First-principles data

formula & symmetry & functional & remark & B/G ratio & longitudinal elastic wave velocity (vl) [km s⁻¹] & shear sound velocity [km s⁻¹] & mean acoustic wave velocity [km s⁻¹] & θ_Debye [K] & minimum lattice contribution to the thermal conductivity [W/m-K] \\
\hline
BaCaMg2Ni & P4/mmm & r2SCAN & metallic, and in good metals electrons carry most of the heat & 1.67 & 4.10 & 2.36 & 2.62 & 255 & 0.52 \\
Sc₂TiPt₂In₃ & No. 38 & r2SCAN & metallic, and in good metals electrons carry most of the heat & 2.10 & 4.44 & 2.40 & 2.67 & 296 & 0.71 \\